DFT results

formula & symmetry & theory & result \\
\hline
Sn3S2Se4 & Cm & DFT-LDA & cell volume 424.6 Å³; number of atoms in the cell 18 \\
AuAl₅S₈ & F4̄3m & r2SCANh & conventional cell volume 1025 Å³; number of atoms in the cell 56 \\
InGa₃PAs₃ & Pm & GGA-PBEsol & unit cell volume 186.8 Å³; number of formula units Z 1 \\
CuAlSe₂ & P4₂/m & HSE & unit cell volume 226.6 Å³; number of formula units Z 2 \\
Bi3SbSe6 & R3m & DFT-LDA & cell volume V (hexagonal axes, Z = 3) 804.7 Å³; volume per atom 26.82 Å³ \\
W₂P & I4/mcm & TM & conventional cell volume 168.1 Å³; number of atoms in the cell 12; volume per atom 14.01 Å³ \\
Ta3W2Ti & P3m1 & EAM (force field) & volume of the unit cell (Z = 1) 103.0 Å³ \\
In₂Ga₂SiO₈ & C2/m & GGA-PBE & unit cell volume 329.8 Å³; number of atoms in the cell 26 \\
SrCo₂Al₉ & P6/mmm & r²SCAN & unit cell volume (12 atoms) 207.5 Å³ \\
InGaTe₅ & I4̄ & PET-OMat-S (machine-learned potential) & unit cell volume 500.2 Å³; number of atoms in the cell 14 \\
CsRbAl2Te4 & C2/c & r2SCAN+rVV10 & volume of the unit cell 2434 Å³; number of formula units Z 8; volume per atom 38.03 Å³ \\
BeSO₄ & F4̄3m & r²SCAN & volume of the conventional unit cell (24 atoms) 354.0 Å³; volume per atom 14.75 Å³ \\
GeAs₄S₈ & F4̄3m & r²SCAN & unit cell volume 1183 Å³; number of atoms in the cell 52 \\
rhombohedral PbZrO₃ & R3c & r2SCAN+rVV10 & conventional cell volume (hexagonal axes, Z = 6) 429.6 Å³ \\
Sc₃Mn₃Sn₂ & P6̄m2 & GGA-PBE & unit-cell volume 151.7 Å³; number of atoms in the cell 8 \\
SrMgLaIn & F4̄3m & r²SCAN & unit-cell volume 521.8 Å³; number of atoms in the cell 16 \\
Al₂Pb & I4/mmm & PBE+D3(BJ) & volume of the unit cell 128.8 Å³; number of formula units Z 2 \\
Y₂ZrO₅ & P2₁/c & r²SCAN & conventional cell volume (Z = 4) 429.1 Å³; volume per atom 13.41 Å³ \\
BiAsO₄ & P2₁/c & r²SCAN & unit-cell volume (24 atoms) 323.8 Å³ \\
Au₃InPd₄ & P3̄m1 & PET-MAD-S 1.6 (machine-learned potential) & unit-cell volume 310.3 Å³; number of atoms in the cell 16; volume per atom 19.39 Å³ \\
BaGeS2 & Pm & WC & volume of the conventional unit cell (Z = 1) 101.8 Å³ \\
Sr2ZrTiO6 & I4/m & LDA+U & unit cell volume 249.9 Å³; number of atoms in the cell 20 \\
LuPd₄ & I4/m & GGA-PBEsol & unit cell volume (10 atoms) 160.5 Å³ \\
Sr₂NbTiO₆ & P4/mmm & MACE-MPA-0 (machine-learned potential) & unit-cell volume 129.9 Å³; number of formula units Z 1 \\
K₃PaU₂Te₆ & C2/m & r2SCAN+rVV10 & conventional cell volume 862.8 Å³; number of formula units Z 2 \\
CdZn4S4Te & R3m & PBE+D3 & conventional cell volume (hexagonal axes) 668.2 Å³; number of formula units Z 3; volume per atom 22.27 Å³ \\
SOCl₂ & P2₁/m & rVV10 & volume of the conventional unit cell (8 atoms) 187.4 Å³; volume per atom 23.42 Å³ \\
Sr₂MgTeO₆ & R3̄ & r²SCAN & unit cell volume (hexagonal axes, Z = 3) 373.5 Å³; volume per atom 12.45 Å³ \\
Y3Ag4 & I4/mmm & r²SCAN & conventional cell volume 322.4 Å³; number of atoms in the cell 14 \\
TiMoN₂ & P6̄ & r²SCAN & unit-cell volume 125.2 Å³; number of formula units Z 3 \\
W₂Sn₂Te₅Se₃ & Pm & rVV10 & unit cell volume 350.1 Å³; number of formula units Z 1 \\
Zr₂CO₂ & R3̄m & r2SCAN+rVV10 & unit cell volume (hexagonal axes) 204.1 Å³; number of atoms in the cell 15 \\